DFT results

Ca3Pd8Zn (space group R3m, #160)
functional: r2SCAN
volume: 18.2 A^3/atom

NbIr (space group P4/mmm), (001) surface, ending in half a plane of Ir over Nb
functional: r2SCAN
average surface stress (fxx + fyy)/2 (positive in tension): 2.0 N/m

cubic TeZn, +2.25% equibiaxial strain in (111)
functional: PET-OMAD-S (machine-learned potential)
elastic strain energy: 8.621 meV atom⁻¹
half-trace of the in-plane stress tensor (compression negative): 2.116 GPa

InPtRhY (space group F-43m, #216)
functional: r2SCAN
volume: 18.6 A^3/atom

non-crystalline Ge–Si–S (48 at.% Ge, 16 at.% Si and 36 at.% S)
functional: r2SCAN+rVV10
remark: a learned potential made the glass
phonon heat capacity Cv(500 K) in the harmonic approximation: 0.467 kJ/(kg K)
phonon heat capacity Cv(600 K) in the harmonic approximation: 0.474 kJ/(kg K)

Cu2MgSe4Sn (space group I-4, #82)
functional: r2SCAN+rVV10, without spin-orbit coupling, averaged at 300 K, over all directions
⟨mh*⟩: 0.89 m_0

Mg0.1875Zn0.8125Se/GaAs heterojunction on GaAs(110)
functional: HSE06 + spin-orbit coupling
valence band offset Ev(Zn0.8125Mg0.1875Se) − Ev(GaAs): -1.088 eV
calculated bandgap of Mg0.1875Zn0.8125Se: 2.498 eV
calculated bandgap of GaAs: 1.304 eV

KNbO5Sr2 (space group Immm, #71)
functional: r2SCAN
number of electrons in occupied 3p states per K atom: 6.0
VBM-referenced center of mass of the occupied K 3p partial DOS: -12.40 eV
number of electrons in occupied 4d states per Nb atom: 2.5
VBM-referenced center of mass of the occupied Nb 4d partial DOS: -3.30 eV
number of electrons in occupied 2p states per O atom: 5.1
VBM-referenced center of mass of the occupied O 2p partial DOS: -1.69 eV